{"formula": "NpAl2", "sg": "#227", "xc": "r²SCAN", "total magnetic moment [μB/formula unit]": 0.00}
{"formula": "TiCrO4", "sg": "#65", "xc": "GGA-PBE", "net magnetic moment [μB/formula unit]": 2.00}
{"formula": "ThNi2", "sg": "P6/mmm", "xc": "r²SCAN", "net magnetic moment [μB per formula unit]": 0.00}
{"formula": "L12 TiCo3", "sg": "#221", "xc": "SOGGA11", "total magnetic moment per formula unit [μB]": 2.75}
{"formula": "BaCoNiSb2", "sg": "#119", "xc": "rev-vdW-DF2+SOC", "remark": "another spin order may be lower", "total spin moment [μB per formula unit]": 0.97}
{"formula": "Ba7Ca8CdO16", "sg": "#31", "xc": "r2SCAN0", "net moment [μB/formula unit]": 0.00}
{"formula": "Li3SiF7", "sg": "#146", "xc": "GGA-PBE", "total spin moment per formula unit [μB]": 0.00}
{"formula": "In4Al3P7", "sg": "#119", "xc": "r²SCAN", "total magnetic moment per formula unit [μB]": 0.00}
{"formula": "PaTcTe6SO16(SO4)3", "sg": "#1", "xc": "r2SCAN+rVV10", "remark": "the magnetic order is undecided", "net magnetic moment [μB/formula unit]": 4.0}
{"formula": "pyrochlore Cd2Re2O7", "xc": "r2SCAN+rVV10", "remark": "in its own antiferromagnetic order", "total spin moment [μB/formula unit]": 0.00}
{"formula": "Ba3NiIrO6", "sg": "#167", "xc": "PBE+U", "remark": "another spin order may be lower", "total magnetic moment per formula unit [μB]": 1.00}
{"formula": "CoPtCu", "sg": "#44", "xc": "WC", "remark": "another spin order may be lower", "net magnetic moment [μB/formula unit]": 2.15}
{"formula": "TiTaN2", "sg": "P63/mmc", "xc": "GGA-PBE", "magnetic moment per formula unit [μB]": 0.00}
{"formula": "Be2Ga2Te5", "sg": "#5", "xc": "r²SCAN", "total spin moment [μB per formula unit]": 0.00}
{"formula": "Li2CuVO4", "sg": "#31", "xc": "r²SCAN", "total magnetization [μB per formula unit]": 0.00}
{"formula": "Na6MgScAl3SnO12", "sg": "C2", "xc": "r²SCAN", "total magnetic moment [μB per formula unit]": 0.00}
{"formula": "lucabindiite (KAs4O6Cl)", "xc": "optB86b-vdW", "net moment per formula unit [μB]": 0.00}
{"formula": "AgNiPS4", "sg": "#12", "xc": "r2SCAN+rVV10", "magnetic moment [μB per formula unit]": 0.00}
{"formula": "VCrRu2", "sg": "#123", "xc": "GGA-PBEsol", "remark": "another spin order may be lower", "total magnetic moment [μB/formula unit]": 2.50}
{"formula": "MnCoNi6", "sg": "R-3m", "xc": "DFT-LDA", "remark": "another spin order may be lower", "total spin moment [μB per formula unit]": 7.50}
{"formula": "delafossite AgInO2", "sg": "R-3m", "xc": "r2SCANh", "total magnetic moment [μB per formula unit]": 0.00}
{"formula": "Sr2La2CuMnO8", "sg": "#123", "xc": "r2SCAN+U", "net magnetic moment [μB/formula unit]": 0.00}
{"formula": "cesium hexafluorobismuthate (CsBiF6)", "sg": "#166", "xc": "GGA-PBE", "total magnetization [μB per formula unit]": 0.00}
{"formula": "MnFeAs", "sg": "#189", "xc": "GGA-PBE", "total spin moment per formula unit [μB]": 4.43}
{"formula": "Sc2MgZn3", "sg": "P4/mmm", "xc": "r²SCAN", "net moment [μB/formula unit]": 0.00}
{"formula": "K3V3O8", "sg": "P-3m1", "xc": "r2SCAN+U", "total spin moment [μB per formula unit]": 0.00}
{"formula": "CaPuGe2O7", "sg": "#5", "xc": "r²SCAN", "magnetic moment per formula unit [μB]": 4.00}
{"formula": "GaAlSe2Br2", "sg": "#6", "xc": "r²SCAN", "total magnetization [μB per formula unit]": 0.00}
{"formula": "Ba2AsI", "sg": "#166", "xc": "r²SCAN", "magnetic moment [μB per formula unit]": 0.00}
{"formula": "FeCu2Pt2Pd4", "sg": "Imm2", "xc": "OFR2", "remark": "another spin order may be lower", "total magnetization [μB per formula unit]": 4.47}
{"formula": "Cs2Pt(CN)4", "sg": "#140", "xc": "r²SCAN", "total spin moment [μB/formula unit]": 0.00}
{"formula": "Pt4Ge", "sg": "P-1", "xc": "r²SCAN", "total magnetic moment [μB/formula unit]": 0.00}